DFT results

Q: What does r2SCAN+D3(BJ) give for rhombohedral ScAsSeTe₂ (space group R3̄m)?
A: The cell volume (hexagonal axes) is 805.4 Å³ and the number of formula units Z is 6.

Q: What does r2SCAN meta-GGA give for tetragonal CaAu₂Sn₂ (space group I4/mmm)?
A: The unit cell volume is 246.2 Å³ and the number of atoms in the cell is 10.

Task: estimate the GGA-PBEsol result for TaSbO5 (space group Amm2).
Answer: unit cell volume 192.2 Å³, number of formula units Z 2 and volume per atom 13.73 Å³

Q: What does GGA-PBE give for orthorhombic HfSi₂O₆ (space group C222)?
A: The conventional cell volume is 311.6 Å³, the number of atoms in the cell is 18 and the volume per atom is 17.31 Å³.

Task: estimate the r2SCAN meta-GGA result for tetragonal Y₂Ni₄GeP₃ (space group P4mm).
Answer: cell volume (10 atoms) 143.9 Å³ and volume per atom 14.39 Å³

Task: estimate the PET-OMat-S (machine-learned potential) result for monoclinic Hf₃TiRh₄As₄ (space group Pm).
Answer: unit cell volume 193.8 Å³ and number of formula units Z 1

Task: estimate the HSEsol result for LiBaScP2 (space group I-4m2).
Answer: unit cell volume 228.6 Å³ and number of formula units Z 2

Task: estimate the rigid-ion Morse (force field) result for orthorhombic ordered Sr₂Si₀.₅Ge₀.₅O₄ (space group Cmmm).
Answer: volume of the unit cell (28 atoms) 358.2 Å³ and volume per atom 12.79 Å³

Task: estimate the GGA-PBEsol result for trigonal SrLaPd₂Sb₂ (space group P3̄m1).
Answer: unit cell volume (6 atoms) 153.4 Å³

Q: What does HSE06+D3 give for monoclinic Sn₃S₃Se₂Te (space group Cm)?
A: The volume of the conventional unit cell is 469.3 Å³ and the number of atoms in the cell is 18.

Q: What does GGA-PBE give for Hf2CoPt3Si4 (space group C222)?
A: The unit cell volume is 308.4 Å³, the number of formula units Z is 2 and the volume per atom is 15.42 Å³.

Task: estimate the GGA-PBEsol result for LuAuO2 (space group P63/mmc).
Answer: unit cell volume 123.0 Å³, number of formula units Z 2 and volume per atom 15.38 Å³